Calculated properties

We ran HSE12s on UIrSn (P-62m) (remark: other calculations of this phase find no net moment) and found that its net magnetic moment is 2.12 μB per formula unit.
When NiFe7N2 (P4/mmm, No. 123) is calculated with RPBE (remark: another spin order may be lower), the net magnetic moment is 18.34 μB per formula unit.
When Ti2Se3 (C2/m, No. 12) is calculated with r²SCAN, the net magnetic moment is 0.00 μB per formula unit.
When MgV4O5 (R3m, No. 160) is calculated with r²SCAN+U, the net magnetic moment is 0.00 μB per formula unit.
We ran r²SCAN on YCd2 (P4/nmm) and found that its net magnetic moment is 0.00 μB per formula unit.
We ran r²SCAN+D3 on BiSeCl (bismuth selenochloride) (Pnma, No. 62) and found that its net magnetic moment is 0.00 μB per formula unit.
When Mo3Mn5 (P4/mmm) is calculated with PBEsol (remark: another spin order may be lower), the net magnetic moment is 5.12 μB per formula unit.
When SrCoGaO6 (P312, No. 149) is calculated with PBEsol (remark: doubtful: the run may have ended in a false, metastable or unconverged electronic or spin state), the net magnetic moment is 0.36 μB per formula unit.
We ran r²SCAN+rVV10 on AgCd2AlSe4 (I-42m, No. 121) and found that its net magnetic moment is 0.00 μB per formula unit.
We ran HSE06 on CoGa (P213) and found that its net magnetic moment is 1.47 μB per formula unit.
When MgRuSn4 (I4/mcm, No. 140) is calculated with r²SCAN, the net magnetic moment is 0.00 μB per formula unit.
We ran r²SCAN on CaNi4Sn2 (I4/mcm, No. 140) and found that its net magnetic moment is 0.00 μB per formula unit.
When IrRhCoCu (P3m1, No. 156) is calculated with LDA (remark: another spin order may be lower), the net magnetic moment is 2.26 μB per formula unit.
When Rb2CrTiCl6 (C2/m, No. 12) is calculated with r²SCAN+U+rVV10 (remark: the magnetic order is undecided), the net magnetic moment is 0.00 μB per formula unit.
We ran r²SCAN on NaBaNb2O6 (P4/mmm, No. 123) and found that its net magnetic moment is 0.00 μB per formula unit.
When Tl2Ti2O7 (Pnma, No. 62) is calculated with r²SCAN, the net magnetic moment is 0.00 μB per formula unit.
When GdCoPbSi2 (Fmm2, No. 42) is calculated with PBEsol (remark: another spin order may be lower), the net magnetic moment is 6.85 μB per formula unit.
When K2ReF4Cl2 (P4/mmm) is calculated with PBE (remark: another spin order may be lower), the net magnetic moment is 3.51 μB per formula unit.
We ran r²SCAN on BaCa4Se5 (R-3m, No. 166) and found that its net magnetic moment is 0.00 μB per formula unit.
When Cd16Ga15SbO16N16 (P1, No. 1) is calculated with HSE06, the net magnetic moment is 0.00 μB per formula unit.
We ran r²SCAN on Mg3Ti2O5 (P-3m1, No. 164) and found that its net magnetic moment is 0.00 μB per formula unit.
When Pd3Bi2 (Pmmn) is calculated with r²SCAN, the net magnetic moment is 0.00 μB per formula unit.
When MnNi6Ga (P4/mmm) is calculated with r²SCAN, the net magnetic moment is 6.53 μB per formula unit.
When NaInTi(PO4)2(SO4) (Cc, No. 9) is calculated with r²SCAN, the net magnetic moment is 0.00 μB per formula unit.